We ran DFT-r2SCAN on La5Ir2AuIn2 (P4/mbm) and found that its resistivity times mean free path along worst axis is 45.2 ×10⁻¹⁶ Ω m².
When Cs3Cu2F7 (I4/mmm) is calculated with r2SCAN+U, the computed least direct gap is 2.02 eV.
We ran DFT-HSE06 on Pd6AuCu2Sn3 (Pmmm) and found that its density of states within about 0.4 eV of the Fermi level is 0.353 states/eV per atom.
We ran DFT-r2SCAN on a dilute In dopant in LiYbSb (Pnma) (remark: it replaces Sb) and found that its heat of solution at saturation is -0.01 eV and its change of volume is 3.9 Å³ per solute atom.
We ran DFT-r2SCAN on Y3O3Se (R-3) and found that its energy above hull is 34 meV/atom, its cohesive energy is 6.68 eV/atom and its density is 5.16 g/cm³.
We ran r2SCAN+rVV10 on P63/mmc MoS2(0001) on P21/m V2O5(001) and found that its work of separation is 0.21 J/m², its shortest distance across is 2.89 Å and its interface dipole is -1.63 eV.
We ran r2SCAN+U on BaV2MoO8 (C2/m) and found that its electron mass (along b) is 6.0 m_e and its electron mass (at 2° from a) is 24 m_e.
We ran TASK on La2TaNbO8 (C2) ((100) plane strained biaxially by +0.8%) and found that its computed band gap is 4.86 eV.
When B19 WIr is calculated with SCAN+rVV10, the density of states within about 0.2 eV of the Fermi level is 0.571 states/eV per atom and the mean Fermi velocity is 5.660 10⁵ m/s.
We ran r2SCAN+rVV10 on Cd(PF6)Cl (P1) and found that its mean electron mass is 0.55 electron masses.
We ran DFT-r2SCAN on LaCuO3 (Pbcm) and found that its bulk modulus is 127 GPa.
We ran r2SCAN+rVV10 with HSE06 band edges on monolayer GeSe on Al(110) (remark: the sheet didn't stay whole; this method failed a lab check: a barrier's change between two contacts, against spectra) and found that its electron barrier is 0.797 eV and its hole barrier is 1.07 eV.
We ran r2SCAN+rVV10 on 3R-molybdenum(IV) sulfide (R3m) (evaluated at temperature T = 600 K) and found that its cubic forces at classical thermal displacements percent of harmonic is 16, its four phonon percent of heat carrying phonons scattering is 4 and its tunnelling percent of conductivity is 0.00.
We ran DFT-r2SCAN on Na3Li2PuO6 (C2/m) and found that its nearest neighbours (Pu–O) is 1.99 Å, its nearest neighbours (Li–O) is 2.18 Å and its nearest neighbours (Na–O) is 2.32 Å.
We ran r2SCAN+U on Na2TlUCl6 (R3) and found that its site moments (U) is 2.72 μB.
When Ge2SeS2 (Cc) is calculated with HSE06, on the structure from r2SCAN+rVV10, the electronic permittivity in HSE06 is 5.81.
When Zn3Ga2Cr12Se24 (I-4m2) is calculated with DFT-r2SCAN, the energy above hull is 1 meV/atom, the cohesive energy is 3.59 eV/atom and the density is 5.42 g/cm³.
When Y2Ag3AuAl4 (P-4m2) is calculated with DFT-r2SCAN, the unscreened plasma energy of free electrons is 5.53 eV, the least unscreened plasma energy over polarisations is 5.02 eV, the lowest plasmon is 11.89 eV, the plasmonic quality −ε1/ε2 at 633 nm is 0.71, the sunlight absorbed by an opaque piece is 36 % and the daylight through a 10 nm film is 43 %.
When NiPdZn4 (C2/m) is calculated with DFT-r2SCAN, the nearest neighbours (Ni–Zn) is 2.57 Å, the nearest neighbours (Zn–Zn) is 2.59 Å and the nearest neighbours (Pd–Zn) is 2.63 Å.
We ran DFT-r2SCAN on RhSnF6 (P-1) and found that its electrons per atom (filled shells, F 2p) is 5.6 and its band centre from the valence band top (filled shells, F 2p) is -5.25 eV.
We ran PBEsol+D3(BJ) on a sheet of InGeS3 (P-31m) (1 layer) and found that its cleavage energy is 0.47 J/m².
When iron-cobalt-niobium-copper-boron metallic glass (74 at.% Fe, 5 at.% Co, 2 at.% Nb, 1 at.% Cu and 18 at.% B) is calculated with DFT-r2SCAN (remark: a learned potential made the glass; some cells are partly ordered), the density is 7.50 g/cm³.
When a substitutional Be impurity at the B site in Cu2AlBSe4 (I-4) (in the growth environment that most promotes this defect) is calculated with r2SCAN with HSE06 band edges, the formation energy with Fermi level at valence band top (charge 0) is 0.54 eV and the formation energy with Fermi level at valence band top (charge -1) is 0.64 eV.
We ran r2SCAN+rVV10 with HSE06 band edges on a substitutional Ge impurity at the As site in As2SO6 (P21212) and found that its zero phonon line (electron capture at charge 0) is 3.99 eV, its relaxation energy (electron capture at charge 0) is 1.52 eV, its mean phonon energy (electron capture at charge 0) is 70 meV, its classical barrier to nonradiative capture (electron capture at charge 0) is 1.00 eV, its emission peak if radiative (electron capture at charge 0) is 2.47 eV and its emission width at 300 K (electron capture at charge 0) is 0.82 eV.
We ran DFT-r2SCAN on Hg2SiSe4 (I-42m) and found that its elastic constant C13 is 28.47 GPa, its elastic constant C33 is 44.65 GPa, its elastic constant C44 is 21.10 GPa, its Poisson's ratio (Hill average) is 0.311, its longitudinal speed of sound in a polycrystal is 2.809 km/s and its transverse speed of sound in a polycrystal is 1.470 km/s.
When Eu3(BO3)2 (C2/c) (evaluated at temperature T = 600 K) is calculated with DFT-r2SCAN, the frequency below which heat is carried in 100 nm grains (50%) is 50 cm-1 and the frequency below which heat is carried in 100 nm grains (90%) is 139 cm-1.
When La4Zn2Al (R-3m) is calculated with DFT-r2SCAN, the quadrupole coupling size (Al) is 2.62 MHz and the highest NQR line (Al) is 0.786 MHz.
We ran r2SCAN+U on CaVP2O7 (P-1) and found that its field gradient Vzz (Ca) is 3.31 ×10²¹ V/m², its field gradient's asymmetry (Ca) is 0.44, its quadrupole coupling size (Ca) is 3.27 MHz, its highest NQR line (Ca) is 0.686 MHz, its field gradient Vzz (V) is -0.96 ×10²¹ V/m² and its field gradient's asymmetry (V) is 0.43.
When PdCr2Se4 (Fd-3m) is calculated with DFT-r2SCAN, the permittivity at 633 nm (ε1) is 7.1 and the permittivity at 633 nm (ε2) is 7.3.
When MnNi6Ga5 (Cmmm) is calculated with DFT-r2SCAN, the electrons per atom (filled shells, Ga 4p) is 2.5 and the band centre from the Fermi level (filled shells, Ga 4p) is -4.57 eV.
We ran r2SCAN+rVV10 on Ba3Sr2LaTe6 (C2/m) and found that its shear modulus is 21.7 GPa, its Young's modulus is 54.8 GPa, its Poisson ratio is 0.26, its density is 5.29 g/cm³, its hydrostatic bulk modulus is 38.1 GPa and its universal anisotropy index is 1.8.
When Y3Mg3Rh2Au (P-62m) is calculated with DFT-r2SCAN, the width of hyperbolic range is 0.00 eV and the mean interband ε2 from 800 to 2500 nm is 44.